Computed values

At the r²SCAN level, intermetallic Zr7Sn [Fm-3m] shows a field gradient Vzz (Sn) of 0.00 ×10²¹ V/m².

According to r²SCAN, Na2Ag2ThS4 [C2/m] has a field gradient Vzz (Na) of 0.93 ×10²¹ V/m², a field gradient's asymmetry (Na) of 0.02, a quadrupole coupling size (Na) of 2.33 MHz, a highest NQR line (Na) of 1.17 MHz, a field gradient Vzz (Ag) of -2.67 ×10²¹ V/m² and a field gradient's asymmetry (Ag) of 0.83.

According to r²SCAN, intermetallic NiCuZn5 [P4/mmm] has a field gradient Vzz (Ni) of 1.32 ×10²¹ V/m², a field gradient's asymmetry (Ni) of 0.00, a quadrupole coupling size (Ni) of 5.16 MHz, a highest NQR line (Ni) of 2.58 MHz, a field gradient Vzz (Cu) of 1.13 ×10²¹ V/m² and a field gradient's asymmetry (Cu) of 0.00.

At the r²SCAN level, Ba4Ag2O (barium silver oxide) [P2_1/m] shows a field gradient Vzz (O) of -0.50 ×10²¹ V/m², a field gradient's asymmetry (O) of 0.87, a quadrupole coupling size (O) of 0.307 MHz and a highest NQR line (O) of 0.083 MHz.

According to r²SCAN, CaPt3As [P4/nmm] has a field gradient Vzz (Ca) of 1.43 ×10²¹ V/m², a field gradient's asymmetry (Ca) of 0.00, a quadrupole coupling size (Ca) of 1.41 MHz, a highest NQR line (Ca) of 0.303 MHz, a field gradient Vzz (As) of -3.75 ×10²¹ V/m² and a field gradient's asymmetry (As) of 0.00.

At the r²SCAN level, HfNi4Al3 [R-3m] shows a field gradient Vzz (Hf) of -6.66 ×10²¹ V/m², a field gradient's asymmetry (Hf) of 0.00, a quadrupole coupling size (Hf) of 543 MHz and a highest NQR line (Hf) of 116 MHz.

According to r²SCAN, Ta2NiB3 [Fmmm] has a field gradient Vzz (Ni) of -2.15 ×10²¹ V/m², a field gradient's asymmetry (Ni) of 0.73, a quadrupole coupling size (Ni) of 8.41 MHz and a highest NQR line (Ni) of 4.56 MHz.

According to r²SCAN, intermetallic Y8Pd2Pt [C2/m] has a field gradient Vzz (Pd) of -9.97 ×10²¹ V/m², a field gradient's asymmetry (Pd) of 0.58, a quadrupole coupling size (Pd) of 159 MHz and a highest NQR line (Pd) of 45.2 MHz.

According to r²SCAN, ZnNbF6 [P312] has a field gradient Vzz (Zn) of 2.55 ×10²¹ V/m², a field gradient's asymmetry (Zn) of 0.66, a quadrupole coupling size (Zn) of 7.53 MHz, a highest NQR line (Zn) of 2.11 MHz, a field gradient Vzz (Nb) of 12.2 ×10²¹ V/m² and a field gradient's asymmetry (Nb) of 0.07.

According to r²SCAN, intermetallic Y4NiCu3 [Pmm2] has a field gradient Vzz (Ni) of -4.17 ×10²¹ V/m², a field gradient's asymmetry (Ni) of 0.25, a quadrupole coupling size (Ni) of 16.3 MHz and a highest NQR line (Ni) of 8.25 MHz.

At the r²SCAN level, TlBaScF6 (thallium barium scandium fluoride) [P312] shows a field gradient Vzz (Sc) of 0.175 ×10²¹ V/m², a field gradient's asymmetry (Sc) of 0.00, a quadrupole coupling size (Sc) of 0.932 MHz, a highest NQR line (Sc) of 0.200 MHz, a field gradient Vzz (F) of -2.89 ×10²¹ V/m² and a field gradient's asymmetry (F) of 0.90.

According to r²SCAN, Pt2YGeSi [P4/nmm] has a field gradient Vzz (Y) of 1.24 ×10²¹ V/m², a field gradient's asymmetry (Y) of 0.00, a field gradient Vzz (Ge) of -1.24 ×10²¹ V/m², a field gradient's asymmetry (Ge) of 0.00, a quadrupole coupling size (Ge) of 5.90 MHz and a highest NQR line (Ge) of 0.983 MHz.

According to r²SCAN, VO5P [C2/c] has a field gradient Vzz (V) of -8.45 ×10²¹ V/m², a field gradient's asymmetry (V) of 0.26, a quadrupole coupling size (V) of 10.6 MHz, a highest NQR line (V) of 2.26 MHz, a field gradient Vzz (P) of 1.42 ×10²¹ V/m² and a field gradient's asymmetry (P) of 0.67.

According to r²SCAN, Mn5Al2SiB2 [P4/mbm] has a field gradient Vzz (B) of -0.55 ×10²¹ V/m², a field gradient's asymmetry (B) of 0.70, a quadrupole coupling size (B) of 0.541 MHz and a highest NQR line (B) of 0.292 MHz.

At the r²SCAN+U level, BaTaV2O8 (barium tantalum vanadium oxide) [P1] shows a field gradient Vzz (Ba) of -12.7 ×10²¹ V/m², a field gradient's asymmetry (Ba) of 0.28, a quadrupole coupling size (Ba) of 72.5 MHz, a highest NQR line (Ba) of 36.7 MHz, a field gradient Vzz (Ta) of -9.02 ×10²¹ V/m² and a field gradient's asymmetry (Ta) of 0.67.

At the r²SCAN level, Tm3FeSi3 (thulium iron silicide) [C2/m] shows a field gradient Vzz (Fe) of -2.73 ×10²¹ V/m² and a field gradient's asymmetry (Fe) of 0.65.

According to r²SCAN+rVV10, Tb2TeS2 [Immm] has a field gradient Vzz (Te) of -5.50 ×10²¹ V/m², a field gradient's asymmetry (Te) of 0.82, a field gradient Vzz (S) of 0.20 ×10²¹ V/m², a field gradient's asymmetry (S) of 0.28, a quadrupole coupling size (S) of 0.342 MHz and a highest NQR line (S) of 0.173 MHz.

At the r²SCAN+U+rVV10 level, rhombohedral CrCl3 [R-3] shows a field gradient Vzz (Cr) of 0.27 ×10²¹ V/m², a field gradient's asymmetry (Cr) of 0.00, a quadrupole coupling size (Cr) of 0.980 MHz, a highest NQR line (Cr) of 0.490 MHz, a field gradient Vzz (Cl) of -13.1 ×10²¹ V/m² and a field gradient's asymmetry (Cl) of 0.35.

According to r²SCAN+rVV10, Ba8BiP4 [F-43m] has a field gradient Vzz (Bi) of 0.00 ×10²¹ V/m², a field gradient Vzz (P) of -0.87 ×10²¹ V/m² and a field gradient's asymmetry (P) of 0.00.

At the r²SCAN+U level, BaFeF4 [Cmc21] shows a field gradient Vzz (Ba) of 12.9 ×10²¹ V/m², a field gradient's asymmetry (Ba) of 0.45, a quadrupole coupling size (Ba) of 73.8 MHz, a highest NQR line (Ba) of 38.1 MHz, a field gradient Vzz (Fe) of 17.3 ×10²¹ V/m² and a field gradient's asymmetry (Fe) of 0.12.

According to r²SCAN, intermetallic Pd6Pt2Cu [C2/m] has a field gradient Vzz (Cu) of -0.74 ×10²¹ V/m², a field gradient's asymmetry (Cu) of 0.68, a quadrupole coupling size (Cu) of 3.93 MHz and a highest NQR line (Cu) of 2.11 MHz.

At the r²SCAN level, U2Co3BeSi4 (uranium cobalt beryllium silicide) [P-4m2] shows a field gradient Vzz (Be) of -0.22 ×10²¹ V/m², a field gradient's asymmetry (Be) of 0.09, a quadrupole coupling size (Be) of 0.279 MHz and a highest NQR line (Be) of 0.140 MHz.

According to r²SCAN+rVV10, La3MnAlSe7 (lanthanum manganese aluminum selenide) [P6_3] has a field gradient Vzz (La) of 8.64 ×10²¹ V/m², a field gradient's asymmetry (La) of 0.93, a quadrupole coupling size (La) of 43.0 MHz, a highest NQR line (La) of 8.35 MHz, a field gradient Vzz (Mn) of -0.38 ×10²¹ V/m² and a field gradient's asymmetry (Mn) of 0.00.

According to r²SCAN, intermetallic Zr3Ti2Zn3 [Immm] has a field gradient Vzz (Ti) of 1.22 ×10²¹ V/m², a field gradient's asymmetry (Ti) of 0.40, a quadrupole coupling size (Ti) of 7.30 MHz and a highest NQR line (Ti) of 1.54 MHz.